DFT results

When Co5Al [P-62m] (ε_biax = +2% in the (0001) plane) is calculated with MS-PBEl, the net spin moment is 1.34 μ_B/atom.